{"formula": "Fe2Ge3", "sg": "P-4c2", "xc": "revPBE", "local spin moment on Fe [μ_B]": 0.70}